Calculated properties

Compound & Symmetry & Theory & Unit cell volume [Å³] & Number of formula units Z \\
\hline
InAl4As4Sb & Imm2 & LDA & 489.2 & 2 \\